hexagonal Co<sub>3</sub>TaB<sub>2</sub> (P6/mmm) | r2SCAN | bare plasma frequency ω<sub>pl</sub>: 5.11 eV | RMS Fermi velocity: 4.57 ×10⁵ m/s | ρλ: 9.06 ×10⁻¹⁶ Ω m² | ω<sub>p</sub>,min: 3.04 eV | Drude plasma energy (maximum over directions): 7.73 eV | product of resistivity and electron mean free path along the most favourable axis: 4.12 ×10⁻¹⁶ Ω m²
orthorhombic Al<sub>2</sub>RhY (Cmcm) | r2SCAN | bare plasma frequency ω<sub>pl</sub>: 4.19 eV | RMS Fermi velocity: 4.53 ×10⁵ m/s | ρλ: 13.6 ×10⁻¹⁶ Ω m² | ω<sub>p</sub>,min: 3.64 eV | Drude plasma energy (maximum over directions): 4.55 eV | product of resistivity and electron mean free path along the most favourable axis: 12.3 ×10⁻¹⁶ Ω m²